Simulation summary

SrPt [Pnma]
functional: r²SCAN
states at the Fermi level: 0.077 per eV per atom

LiSrAs [P63/mmc]
functional: PBEsol
transverse speed of sound in a polycrystal: 2.966 km/s
elastic Debye temperature: 341.2 K

Co2NiZnN [P4/mmm]
functional: r²SCAN-L
calculated band gap: 0.00 eV

CeMnPuO6 [P4_2nm]
functional: r²SCAN+U
mean electron effective mass: 36.00 m_e

AgAu5Ga2 [Immm]
functional: r²SCAN
electrons per atom (filled shells, Ag 4d): 9.9
band centre from the Fermi level (filled shells, Ag 4d): -4.54 eV
electrons per atom (filled shells, Au 5d): 9.7
band centre from the Fermi level (filled shells, Au 5d): -4.82 eV
electrons per atom (filled shells, Ga 4s): 1.4
band centre from the Fermi level (filled shells, Ga 4s): -6.66 eV

Ag2TiSeTe2 [Cmc21], on the lattice of Ag2SnSeTe2
functional: r²SCAN
lowest optical phonon at the zone centre (negative if imaginary): 24.75 cm⁻¹

Au2CdI4 [P-42m]
functional: PBEsol
volume: 35.2 Å³/atom

Zn3BeO4 [I-42m]
functional: r²SCAN
shear modulus: 61 GPa
Young's modulus: 164 GPa

RbLiNpSe3 [Cmcm]
functional: r²SCAN+rVV10
band centre from the valence band top (filled shells, Se 4p): -1.71 eV

Sr6CuRu2O12 [C2/m]
functional: r²SCAN
bulk over shear modulus: 2.44
longitudinal sound speed: 5.84 km/s
transverse sound speed: 3.01 km/s
mean sound speed: 3.37 km/s
Debye temperature: 418 K
minimum lattice thermal conductivity: 1.1 W/(m K)

FeAl2 [Fddd], for T = 300 K
functional: r²SCAN
frequency below which heat is carried in 100 nm grains (50%): 150 cm-1
frequency below which heat is carried in 100 nm grains (90%): 306 cm-1

MnCu5 [C2/m]
functional: r²SCAN
plasma frequency: 6.76 eV
rms Fermi velocity: 7.79 ×10⁵ m/s
resistivity times mean free path: 9.55 ×10⁻¹⁶ Ω m²
lowest plasma frequency: 6.28 eV
highest plasma frequency: 7.04 eV
resistivity times mean free path along best axis: 8.94 ×10⁻¹⁶ Ω m²

Ba2Au [P-3m1]
functional: r²SCAN+rVV10
mean Bader basin volume (Ba): 49.1 Å³
mean Bader basin volume (Au): 48.4 Å³

AlTaO4 [C2/m], Ta self-interstitial
functional: HSE06
transition level above valence band (+5/+4): 2.30 eV
transition level below conduction band (+5/+4): 3.44 eV
transition level above valence band (+4/+3): 2.93 eV
transition level below conduction band (+4/+3): 2.82 eV
transition level above valence band (+3/+2): 3.83 eV
transition level below conduction band (+3/+2): 1.91 eV

Ca2ZrSe4 [Pbam]
functional: r²SCAN+rVV10
elastic constant (C44): 33.2 GPa
elastic constant (C55): 31.2 GPa
elastic constant (C66): 29.2 GPa

Mn2FeGe3 [Cmmm]
functional: N12
density of states within about 0.4 eV of the Fermi level: 0.587 states/eV per atom
spin polarisation near the Fermi level: -19.63 %
largest spin moment on one atom: 1.937 μB